Compound & Space group & Functional & Result \\
\hline
Ba2Pt4Ge3Sb & P-4m2 & r2SCAN & ε2 at 3 eV excluding the intraband (Drude) term 7.6; ε2 at 5 eV excluding the intraband (Drude) term 7.7 \\
Sn4Ni3 & R-3m & r2SCAN & ε2 at 0.5 eV excluding the intraband (Drude) term 48; ε2 at 0.75 eV excluding the intraband (Drude) term 26; ε2 at 1 eV excluding the intraband (Drude) term 25; ε2 at 1.25 eV excluding the intraband (Drude) term 17; ε2 at 1.5 eV excluding the intraband (Drude) term 19; ε2 at 2 eV excluding the intraband (Drude) term 22 \\
Au5Cu5La2 & Pmmm & r2SCAN & ε2 at 0.5 eV excluding the intraband (Drude) term 76; ε2 at 0.75 eV excluding the intraband (Drude) term 52; ε2 at 1 eV excluding the intraband (Drude) term 30; ε2 at 1.25 eV excluding the intraband (Drude) term 16; ε2 at 1.5 eV excluding the intraband (Drude) term 11; ε2 at 2 eV excluding the intraband (Drude) term 8.9 \\
GaAg2Ba & P6_3/mmc & r2SCAN & ε2 at 0.5 eV excluding the intraband (Drude) term 41; ε2 at 0.75 eV excluding the intraband (Drude) term 38; ε2 at 1 eV excluding the intraband (Drude) term 22; ε2 at 1.25 eV excluding the intraband (Drude) term 15; ε2 at 1.5 eV excluding the intraband (Drude) term 11; ε2 at 2 eV excluding the intraband (Drude) term 11 \\